DFT results

At the DFT-r2SCAN level, the (114) surface of Ti2TcFe [P4/mmm] shows a surface energy γ of 2.68 J m-2.
According to r²SCAN+rVV10, a (100) slab of As4 Cd2 Sn1 [Pnma, orthorhombic] (As termination above Cd2SnAs) has a surface energy γ of 0.59 J m-2.
According to DFT-r2SCAN, a (112) slab of Au6 Cd1 Pd1 [I4/mmm, tetragonal] has a surface energy γ of 1.02 J m-2.
According to r²SCAN+rVV10, a (30-1) slab of As1 P3 Si2 Zn2 [C2, monoclinic] has a surface energy γ of 1.10 J m-2.
According to DFT-r2SCAN, a (210) slab of Co2 Fe1 Si3 [P212121, orthorhombic] has a surface energy γ of 2.23 J m-2.
According to DFT-r2SCAN, a (11-3) slab of Ag3 Au1 Cd1 [P21/m, monoclinic] has a surface energy γ of 0.94 J m-2.
According to DFT-r2SCAN, a (10-12) slab of B4 Ta1 Y1 [P6/mmm, hexagonal] has a surface energy γ of 2.50 J m-2.
At the DFT-r2SCAN level, a (100) slab of zircon-type ScPO4 shows a surface energy γ of 0.75 J m-2.
According to PBEsol+D3(BJ), a (010) slab of Al3 As1 B2 P4 [Cm, monoclinic] (7.1 Å slab) (remark: doubtful: it includes the strain energy of another functional's geometry) has a surface energy γ of 1.22 J m-2.
At the r²SCAN+rVV10 level, the (101) surface of Si2BP [I-42d] (remark: may be polar) shows a surface energy γ of 1.91 J m-2.
According to DFT-r2SCAN, a (010) slab of Dy3 Fe2 Si3 [Cmcm, orthorhombic] (2 Dy termination above 2 Si) has a surface energy γ of 1.06 J m-2.
At the DFT-r2SCAN level, the (100) surface of NdNi4Cd [F-43m] (ending in half a plane of Cd over 2 Ni) shows a surface energy γ of 1.67 J m-2.